DFT-PBEsol run on Lu5CuSe6S2 (R3m) finished: volume of the conventional unit cell (hexagonal axes, 42 atoms) = 1053 Å³
DFT-PBEsol run on UFeGa5 (I4/mmm, no. 139) finished: volume of the conventional unit cell = 466.2 Å³, number of atoms in the cell = 28
DFT (LDA) run on MgCdSi2P4 (I-4, no. 82) finished: volume of the conventional unit cell = 325.5 Å³, number of atoms in the cell = 16
DFT (r2SCAN) run on In3Al2N3Sb2 (Imm2, no. 44) finished: volume of the conventional unit cell = 392.1 Å³, number of formula units Z = 2
DFT (r2SCAN) run on Sb3O4F (P2/c, no. 13) finished: volume of the conventional unit cell = 263.8 Å³, number of atoms in the cell = 16
PET-OMAD-S (machine-learned potential) run on Pt3Zn3Sn2 (Pmm2, no. 25) finished: volume of the conventional unit cell = 133.5 Å³, number of formula units Z = 1, volume per atom = 16.69 Å³
DFT (r2SCAN) run on Cs2AgAuS2 (Pmma, no. 51) finished: volume of the conventional unit cell (12 atoms) = 405.6 Å³
r2SCAN+rVV10 run on SrCu2Al3 (P6/mmm, no. 191) finished: volume of the conventional unit cell (Z = 1) = 106.5 Å³, volume per atom = 17.75 Å³
rVV10 run on InAlP2 (I-42d, no. 122) finished: volume of the conventional unit cell = 377.4 Å³, number of formula units Z = 4, volume per atom = 23.59 Å³
DFT (r2SCAN) run on TmMn2 (P63/mmc, no. 194) finished: volume of the conventional unit cell (12 atoms) = 230.6 Å³
DFT-PBEsol run on Co3NiGe2 (Pm, no. 6) finished: volume of the conventional unit cell = 134.2 Å³, number of atoms in the cell = 12
DFT (r2SCAN) run on SrNb3O6 (P6322, no. 182) finished: volume of the conventional unit cell = 285.8 Å³, number of atoms in the cell = 20, volume per atom = 14.29 Å³
r2SCAN+rVV10 run on Mn2RhCl6 (Pnnm, no. 58) finished: volume of the conventional unit cell = 383.8 Å³, number of atoms in the cell = 18
rev-vdW-DF2 run on GaAl3B2N6 (Cm) finished: volume of the conventional unit cell = 268.2 Å³, number of formula units Z = 2
DFT (r2SCAN) run on Hf2Fe2RhIrAl2 (P-4m2, no. 115) finished: volume of the conventional unit cell = 115.4 Å³, number of formula units Z = 1, volume per atom = 14.43 Å³
DFT-PBEsol run on NbVO4 (Pmc21, no. 26) finished: volume of the conventional unit cell (Z = 2) = 141.9 Å³, volume per atom = 11.82 Å³
vdW-DF2 run on Sr2ZrRuO6 (Pmna, no. 53) finished: volume of the conventional unit cell = 283.2 Å³, number of formula units Z = 2
DFT (r2SCAN) run on Cu2In2SiS6 (Cc, no. 9) finished: volume of the conventional unit cell (44 atoms) = 914.3 Å³
AM05 run on RbCaBr2I (Pmma, no. 51) finished: volume of the conventional unit cell (10 atoms) = 387.9 Å³, volume per atom = 38.79 Å³
DFT (r2SCAN) run on TlSr2BiO5 (Immm, no. 71) finished: volume of the conventional unit cell (18 atoms) = 310.6 Å³, volume per atom = 17.25 Å³
RPBE run on BeAl2O4 (Pnma, no. 62) finished: volume of the conventional unit cell (Z = 4) = 240.0 Å³, volume per atom = 8.570 Å³
DFT (r2SCAN) run on Co2NiIn2 (R3m) finished: volume of the conventional unit cell (hexagonal axes) = 223.1 Å³, number of atoms in the cell = 15, volume per atom = 14.87 Å³
SevenNet-0 (machine-learned potential) run on RbPtO6I (P312, no. 149) finished: volume of the conventional unit cell = 155.4 Å³, number of atoms in the cell = 9
DFT (r2SCAN) run on InZrCu4 (F-43m, no. 216) finished: volume of the conventional unit cell = 350.2 Å³, number of atoms in the cell = 24